formula  space group  theory  cell volume (Z = 4) [Å³]
InMoO4(O2)  P2_1/m, #11  r2SCAN+rVV10  518.4